DFT results

When La<sub>2</sub>Ir<sub>4</sub>InSn<sub>3</sub> [No. 115] is calculated with r2SCAN, the DOS at E<sub>F</sub> with SOC is 0.58 per eV per atom.
When Zr<sub>8</sub>O<sub>3</sub>N [No. 12] is calculated with r2SCAN, the average interband contribution to Im(ε) in the 800–2500 nm range is 29.
When CsSrMnI<sub>6</sub> [No. 1] is calculated with r2SCAN+U+rVV10, the distance to the convex hull is 55 meV/atom, the ρ is 4.34 g/cm³ and the SOC-corrected formation energy is -1.285 eV atom⁻¹.
When Ra(OH)2·H2O [Pmc21] is calculated with r2SCAN+SOC, the r2SCAN gap with SOC is 4.29 eV.
When V<sub>2</sub>Ni<sub>2</sub>Ga [No. 65] is calculated with r2SCAN, the incompressibility is 167 GPa.
When Ti<sub>2</sub>Nb<sub>3</sub>Fe [No. 166] is calculated with MS1, the calculated band-gap energy is 0.0 eV.
When Ba<sub>5</sub>(BO<sub>3</sub>)<sub>3</sub>(CN) [No. 20] is calculated with r2SCAN, the distance to the convex hull is 20 meV/atom, the cohesive energy is 6.22 eV atom⁻¹ and the ρ is 4.77 g/cm³.
When Na8CmSi6O18 [R-3m] is calculated with r2SCAN, the density-of-states mass of conduction electrons is 1.9 m0, the conduction band effective density of states N<sub>c</sub> at 300 K is 6.5e+19 per cm³, the CB1–CB2 separation within the CBM spin channel is 4.81 eV, the energy distance to the bottom of the conduction band of opposite spin is 3.08 eV, the hole effective mass m<sub>h</sub>* is 6.7 m0 and the valence band DOS mass is 6.3 m0.